First-principles data

Within r2SCAN, monoclinic CaLa2ZrO6 [P21/c] is found to have a volume of the conventional unit cell of 291.9 Å³ and a number of formula units Z of 2.